{"formula": "AlBAs2", "sg": "P-4m2, #115", "xc": "MACE-MPA-0 (machine-learned potential)", "volume per atom [A^3/atom]": 18.6}
{"formula": "TaAcRa2O6", "sg": "R3, #146", "xc": "HSE06 hybrid DFT", "net magnetization [μB per atom]": 0.00}
{"formula": "AlW2Ti", "sg": "P4/mmm, #123", "xc": "DFT (PBEsol)", "volume per atom [A^3/atom]": 15.4}
{"formula": "cobalt monosilicide (CoSi)", "sg": "P-62m, #189", "xc": "DFT (PBEsol)", "intrinsic resistivity at 300 K [μΩ cm]": 6.5, "experimental value": "CoSi (P213): resistivity 86 μΩ cm (lowest of listed values)"}
{"formula": "MnCuO3F", "sg": "Imma, #74", "xc": "r2SCAN meta-GGA", "E_form [eV per atom]": -1.49}
{"formula": "TiFeOsSi", "sg": "P3m1", "case": "temperature: 300", "xc": "Boltzmann equation in PET-OMat (on a structure that the potential relaxed and DFT didn't)", "isotropic average of the lattice thermal conductivity κl at room temperature from MLP-based BTE calculations [W/m·K]": 12.96}
{"formula": "vanadium ferrite (Fe2VO4)", "sg": "C2/m, #12", "xc": "r2SCAN+U", "theoretical density [g/cm3]": 4.95, "ΔE vs. competing phases [meV atom⁻¹]": 66}
{"formula": "orthorhombic molybdic oxide", "case": "2D sheet, 2-layer-thick film", "xc": "rev-vdW-DF2", "cleaving energy [J m⁻²]": 0.28}
{"formula": "NbBa2SbO6", "sg": "R3, #146", "xc": "r2SCAN meta-GGA", "net magnetization [μB per atom]": 0.00}
{"formula": "TlAg2Y", "sg": "Fm-3m, #225", "xc": "r2SCAN meta-GGA", "net magnetization [μB per atom]": 0.00}
{"formula": "AlLiRb2H6", "sg": "R-3m, #166", "xc": "r2SCAN+rVV10", "theoretical electronic band gap [eV]": 3.14}
{"formula": "Pt3Ra2Cs2", "sg": "I2_13, #199", "xc": "HSE06 hybrid DFT", "theoretical electronic band gap [eV]": 1.42}